Mn2Sr2O5 in Pbam, start: r²SCAN by G0W0@r2SCAN → G₀W₀(r²SCAN) bandgap 2.71 eV, spin-conserving Eg^dir (G0W0/r²SCAN) 2.74 eV, CBM spin splitting (G0W0, r²SCAN starting point) 0.00 eV, VBM spin splitting from G0W0 with an r2SCAN starting point 0.00 eV